## AgAu4CuZn2 (R-3m, #166)
r²SCAN results
reflectivity at 450 nm: 47 %
reflectivity at 550 nm: 80 %
reflectivity at 633 nm: 93 %
reflectivity at 650 nm: 94 %

## RbAuI3 (C2/m), electrons
HSE06+SOC results
Seebeck coefficient S at T = 600 K and doping concentration 1e+18 cm⁻³: -528 μV/K
Seebeck coefficient S at T = 600 K and doping concentration 1e+19 cm⁻³: -331 μV/K
Seebeck coefficient S at T = 600 K and doping concentration 1e+20 cm⁻³: -138 μV/K
Seebeck coefficient S at T = 600 K and doping concentration 1e+21 cm⁻³: -38 μV/K

## Fm-3m BaS(100) on Pnma BeAl2O4(010)
r²SCAN+rVV10 results
interfacial work of separation: 1.28 J/m^2
closest atomic contact across the interface: 2.26 Å
dipole potential step across the interface: -1.11 eV

## AlCo2Cr (Fm-3m, #225)
r²SCAN results
formation energy: -0.20 eV atom⁻¹